Simulation summary

Task: estimate the r2SCAN+rVV10 result for Rb₄Cu₄Br₁₁ (space group No. 123).
Answer: shear modulus G 14 GPa and elastic modulus 37 GPa